DFT results

WC gives L10 TiAl a lowest optical phonon at the zone centre (negative if imaginary) of 268.9 cm⁻¹.

r2SCAN predicts that trigonal ScMg2Au3 [P-3m1] has a permittivity at 633 nm (ε1) of -12 and a permittivity at 633 nm (ε2) of 9.3.

r2SCAN+U gives orthorhombic Na2NiO2 [Cmc21] (at 300 K) a median free path (heat carriers) of 15 nm, a median speed (heat carriers) of 3.8 km/s and a median lifetime (heat carriers) of 3.2 ps.

r2SCAN with HSE06 band edges predicts that an arsenic-on-fluorine antisite defect in tetragonal BaZnAsF [P4/nmm] (in the growth that favours it most) has a formation energy with Fermi level in mid gap of 3.20 eV.

r2SCAN gives cubic Mg3Pt2Al [Fd-3m] a bulk modulus of 109 GPa.

r2SCAN predicts that Mo-Ni-P glass (18 at.% Ni and 14 at.% P, balance Mo) (remark: a learned potential made the glass; this method failed its lab check) has a total thermal conductivity (100 K) of 2.31 W/(m K), a total thermal conductivity (150 K) of 3.30 W/(m K), a total thermal conductivity (200 K) of 4.24 W/(m K), a total thermal conductivity (250 K) of 5.16 W/(m K), a total thermal conductivity (400 K) of 7.92 W/(m K) and a total thermal conductivity (500 K) of 9.78 W/(m K).

r2SCAN predicts that monoclinic ordered AuIn0.5Ga0.5 [C2/m] has a states at Fermi level with spin-orbit coupling of 0.34 per eV per atom.

r2SCAN predicts that the (100) surface plane of monoclinic NaTcO3 [P21/m] has a work function of 2.1 eV.